Simulation summary

- Cu2ZnGeTe3S (Cm): HSE06 + spin-orbit coupling S (undoped, highest-σ direction, 300 K) 111 uV/K, S (undoped, highest-σ direction, 600 K) 17 uV/K, S (undoped, highest-σ direction, 900 K) -4 uV/K, thermopower S at room temperature (undoped, direction of second-highest electrical conductivity) -181 uV/K, thermopower S at 600 K (undoped, direction of second-highest electrical conductivity) -78 uV/K, thermopower S at 900 K (undoped, direction of second-highest electrical conductivity) -40 uV/K
- Ba6Te5Se (C2/m, No. 12): r2SCAN + spin-orbit coupling S (undoped, highest-σ direction, 900 K) -355 uV/K, thermopower S at 900 K (undoped, direction of second-highest electrical conductivity) -348 uV/K, Seebeck coefficient α without doping (third most conductive axis, T = 900 K) -322 uV/K